With rVV10, we obtain for a freestanding sheet of Hf2TaSe6 in R-3, no. 148 (3 monolayers) a cleavage energy of 0.45 J/m².
With r2SCAN+D3(BJ), we obtain for a freestanding sheet of ordered SnTe0.25S1.75 in P3m1, no. 156 (2 monolayers) a cleavage energy of 0.30 J/m².
Calculations on a freestanding sheet of GeSSe in Pmm2, no. 25 (2 monolayers) with r2SCAN+D3(BJ) yield a cleavage energy of 0.29 J/m².
With r2SCAN+rVV10, we obtain for a sheet of PtPd2Te3Se3 in R3 (3 layers) a cleavage energy of 0.70 J/m².
With LDA, we obtain for a freestanding sheet of CdBr2 in P6_3mc, no. 186 (1-layer slab) a cleavage energy of 0.14 J/m².
With r2SCAN+rVV10, we obtain for a freestanding sheet of ordered HfS1.75Se0.25 in Cm, no. 8 (1-layer slab) a cleavage energy of 0.29 J/m².
With LDA, we obtain for a freestanding sheet of PtS2 in R-3m, no. 166 (3 monolayers) a cleavage energy of 0.38 J/m².
With r2SCAN+D3(BJ), we obtain for a freestanding sheet of Pd3NiSe8 in C2/m, no. 12 (2 monolayers) a cleavage energy of 0.66 J/m².